DFT results

Formula, Symmetry, observed, Method, Result
La2CuFeO6, R-3, -, r²SCAN+U, energy above hull 0.0 meV/atom; density 6.94 g/cm³
N4NpY2, Pbam, -, r2SCAN, energy above hull 0.0 meV/atom; cohesive energy 6.27 eV/atom; density 7.97 g/cm³; formation energy with spin-orbit coupling -1.768 eV/atom
ClCuH6NO6Se2, Pnma, -, r2SCAN, energy above hull 45 meV/atom; cohesive energy 3.50 eV/atom; density 3.14 g/cm³
BaO (barium oxide), P63/m, "BaO (Fm-3m): cohesive energy 233.3 kcal/mol; BaO (rock salt, Fm-3m): density 5.992 g/cm³ (298 K, X-ray density)", r²SCAN+rVV10, energy above hull 211 meV/atom; cohesive energy 5.16 eV/atom; density 4.04 g/cm³